crystal & space group & method & result \\
\hline
cubic O$_3$SrTi & Pm$\bar{3}$m & r2SCAN & volume of the unit cell 59.60 Å³; number of atoms in the cell 5 \\
Sr2Ti2As2OF2 & I4/mmm & r2SCAN & volume of the unit cell (Z = 2) 319.3 Å³ \\
As$_2$Ba$_3$Rb$_3$Sb & P$\bar{6}$2m & r2SCAN+rVV10 & volume of the unit cell 359.5 Å³; number of formula units Z 1; volume per atom 39.94 Å³ \\
Al$_3$As$_2$N & P3m1 & MACE-MPA-0 (machine-learned potential) & volume of the unit cell 111.2 Å³; number of formula units Z 1 \\
cubic Laves phase Al$_2$Y & - & r2SCAN & volume of the unit cell (24 atoms) 483.9 Å³ \\
NbSi$_2$Ti & Immm & PET-MAD-S 1.6 (machine-learned potential) & volume of the unit cell (8 atoms) 120.8 Å³ \\
OsTl$_2$ & Fddd & PBEsol & volume of the unit cell 566.7 Å³; number of formula units Z 8; volume per atom 23.61 Å³ \\
NbSe$_5$W & P2$_1$/m & GFN1-xTB (tight binding) & volume of the unit cell 258.2 Å³; number of formula units Z 2 \\
CsO & Immm & r2SCAN & volume of the unit cell 211.5 Å³; number of atoms in the cell 8 \\
dehydroxylated pyrophyllite (Al$_2$O$_{11}$Si$_4$) & P$\bar{1}$ & r2SCAN+D3(BJ) & volume of the unit cell 216.8 Å³; number of atoms in the cell 17; volume per atom 12.76 Å³ \\
Cu$_2$GaInSe$_2$Te$_2$ & C2 & r2SCAN+rVV10 & volume of the unit cell 408.8 Å³; number of formula units Z 2 \\
HfPPtSi & P4/nmm & PBEsol & volume of the unit cell 125.2 Å³; number of formula units Z 2 \\
Cr$_4$InLiO$_8$ & F$\bar{4}$3m & r2SCAN+U & volume of the unit cell 599.2 Å³; number of formula units Z 4 \\
BiCa$_2$O$_6$Ta & R3 & r2SCAN & volume of the unit cell (hexagonal axes) 420.0 Å³; number of atoms in the cell 30 \\
CaGeZn$_3$ & I4mm & PET-OMat-S (machine-learned potential) & volume of the unit cell (Z = 2) 191.4 Å³ \\
HfN$_2$O$_7$ & Pbcn & r2SCAN+rVV10 & volume of the unit cell (Z = 4) 470.4 Å³ \\
PX-phase O$_3$PbTi & - & PBEsol & volume of the unit cell 578.9 Å³; number of atoms in the cell 40; volume per atom 14.47 Å³ \\
wurtzite SnC & P63mc & r2SCAN & volume of the unit cell (4 atoms) 64.21 Å³; volume per atom 16.05 Å³ \\
AuPt$_2$ & P$\bar{3}$m1 & EAM (force field) & volume of the unit cell (3 atoms) 47.37 Å³ \\
MgO$_3$Sn$_2$ & P2$_1$/m & PBE & volume of the unit cell 227.8 Å³; number of formula units Z 2 \\
Sn2Ge3Se5 & C2/m & vdW-DF & volume of the unit cell 544.3 Å³; number of atoms in the cell 20 \\
Ba$_4$Bi$_3$HgO$_{12}$ & R$\bar{3}$ & r2SCAN+rVV10 & volume of the unit cell (hexagonal axes, 60 atoms) 954.6 Å³ \\
Ca4LaO5 & I4/mmm & r2SCAN & volume of the unit cell (20 atoms) 292.6 Å³ \\
scheelite-type BaMoO$_4$ & - & r2SCAN & volume of the unit cell (Z = 4) 402.5 Å³; volume per atom 16.77 Å³ \\
Cd$_3$MgS$_2$Se$_2$ & R3m & SG4 & volume of the unit cell (hexagonal axes) 621.5 Å³; number of formula units Z 3; volume per atom 25.90 Å³ \\
AlC$_6$Nb$_{12}$Si$_5$ & P$\bar{6}$2m & PBEsol & volume of the unit cell (Z = 1) 329.3 Å³ \\
BCo$_6$PbSn & F$\bar{4}$3m & r2SCAN & volume of the unit cell (36 atoms) 462.0 Å³ \\
Bi$_2$GeO$_5$ & Cmc2$_1$ & PBEsol & volume of the unit cell (Z = 4) 461.0 Å³ \\
As$_2$Ga$_3$P & C2 & PBEsol & volume of the unit cell 522.2 Å³; number of formula units Z 4 \\
La2FeGa2Ge4 & I4/mmm & r2SCAN & volume of the unit cell (18 atoms) 362.9 Å³ \\
InGeSb & P63mc & PET-MAD-S 1.6 (machine-learned potential) & volume of the unit cell 163.2 Å³; number of atoms in the cell 6 \\
HfNb5N6 & P-6m2 & vdW-DF2 & volume of the unit cell (Z = 1) 140.0 Å³ \\